Computed values

Formula  Space group  Case  Functional  Result
Ba2Rh3IrSn4  P-4m2  -  GAM  density of electronic states g(E) within roughly 0.4 eV on either side of the Fermi level 0.638 states/eV per atom
YMnAl  Imma  (110) face  r2SCAN meta-GGA  γ_surf 1.4 J/m²